Simulation summary

With DFT-r2SCAN, we obtain for YPtP (P-6m2) a mean linear thermal expansion at 300 K of 9.1 ppm/K, a mean linear thermal expansion from 300 to 1000 K of 9.6 ppm/K, a fully quasi harmonic thermal expansion at 300 K of 9.6 ppm/K, a mean Gruneisen parameter at 300 K of 1.72, a thermal pressure at 300 K of 3.5 MPa/K and a zero point swelling of 0.35 % of volume.
With DFT-HSE06, we obtain for Ta2PtS6 (C2/m) a computed band gap with spin-orbit coupling of 0.00 eV.